Formula  Symmetry  Functional  Result
MgFe6As4  No. 187  r2SCAN meta-GGA  saturation magnetization 0.007 T; spin polarisation P(EF) 31 %
Cs3MoCl6  P-31c  r²SCAN+U+rVV10  saturation magnetization 0.088 T